Computed values

## Zr6PbBi (Pm-3, cubic)
r²SCAN results
volume: 23.0 Å³ per atom